Simulation summary

PdAuIn4 in P4/mmm | HSE12s+SOC | average DOS within approximately ±0.2 eV of the Fermi level 0.290 states/eV per atom